Computed values

| formula | symmetry | theory | result |
|---|---|---|---|
| TaV2C2 | P63/mmc | DFT-PBEsol | cell volume V (Z = 2) 113.5 Å³; volume per atom 11.35 Å³ |
| Li3GdSb2 | P-3m1 | DFT-PBEsol | cell volume V 125.3 Å³; number of formula units Z 1 |
| monoclinic Pb3Zr2TiO9 | No. 6 | DFT-PBEsol | cell volume V (Z = 1) 207.9 Å³ |
| orthorhombic Y2Rh4Ga3BC2 | No. 38 | DFT-r2SCAN | cell volume V 380.1 Å³; number of atoms in the cell 24; volume per atom 15.84 Å³ |
| tetragonal V2CrIr9 | No. 123 | HSE12 | cell volume V (Z = 1) 163.9 Å³; volume per atom 13.66 Å³ |
| tetragonal V3B2 | No. 127 | DFT-PBE | cell volume V 98.80 Å³; number of formula units Z 2; volume per atom 9.880 Å³ |
| hexagonal V2AlN | No. 194 | DFT-PBEsol | cell volume V 91.23 Å³; number of formula units Z 2 |
| monoclinic Ag6Cu3AlIn2 | No. 12 | MACE-MPA-0 (machine-learned potential) | cell volume V (24 atoms) 405.4 Å³; volume per atom 16.89 Å³ |